Computed values

1. AlMgY (space group P6̄2m): DFT-PBE volume of the unit cell (Z = 3) 213.9 Å³
2. Al3InP4 (space group Pm-3m): DFT-PBEsol cell volume 137.5 Å³, number of atoms in the cell 8, volume per atom 17.18 Å³
3. Zn₃MgS₄ (space group R3̄m): DFT-PBE unit cell volume (hexagonal axes) 406.6 Å³, number of formula units Z 3, volume per atom 16.94 Å³
4. TaLaO₄ (space group P4̄m2): MACE-MPA-0 (machine-learned potential) cell volume 75.77 Å³, number of atoms in the cell 6